| crystal | theory | remark | κAF(600 K) [W/m·K] |
|---|---|---|---|
| amorphous As0.42S0.58 | r2SCAN+rVV10 | a learned potential made the glass; this method failed its lab check; its conductivities tend to be low | 0.188 |
| amorphous Hf0.82Sc0.18O1.91 | r2SCAN+rVV10 | a learned potential made the glass; this method failed its lab check; its conductivities tend to be low | 0.989 |
| amorphous In0.77Si0.17Ge0.06O1.61 | r2SCAN+rVV10 | a learned potential made the glass; this method failed its lab check; its conductivities tend to be low | 0.770 |
| amorphous Ta69Si23Al8 oxide | r2SCAN+rVV10 | a learned potential made the glass; this method failed its lab check; its conductivities tend to be low | 0.730 |